{"compound": "orthorhombic Ca2AlSi3", "space_group": "Imm2", "method": "r2SCAN", "lightness (L*)": 69, "a*": 5, "CIE b*": 1, "CIELAB chroma": 6}
{"compound": "hexagonal CaRh6Sb4", "space_group": "P-6m2", "method": "r2SCAN", "lightness (L*)": 77, "a*": -5, "CIE b*": 4, "CIELAB chroma": 6}
{"compound": "monoclinic BaSrCaAu2", "space_group": "C2/m", "method": "r2SCAN", "lightness (L*)": 86, "a*": -5, "CIE b*": 8, "CIELAB chroma": 9}
{"compound": "rhombohedral Sc2BiSe", "space_group": "R-3m", "method": "r2SCAN", "lightness (L*)": 69, "a*": -1, "CIE b*": -3, "CIELAB chroma": 3}
{"compound": "cubic Pd4AuSe8", "space_group": "F-43m", "method": "r2SCAN", "lightness (L*)": 78, "a*": -1, "CIE b*": 3, "CIELAB chroma": 3}
{"compound": "Mg2CuZn2", "space_group": "Pmmn", "method": "r2SCAN", "lightness (L*)": 89, "a*": 0.00, "CIE b*": -2, "CIELAB chroma": 2}
{"compound": "monoclinic Y6GeAs2S3", "space_group": "C2/m", "method": "r2SCAN", "lightness (L*)": 59, "a*": 1, "CIE b*": -3, "CIELAB chroma": 3}
{"compound": "Zr3Ga4", "space_group": "Cmcm", "method": "r2SCAN", "lightness (L*)": 75, "a*": 1, "CIE b*": 3, "CIELAB chroma": 4}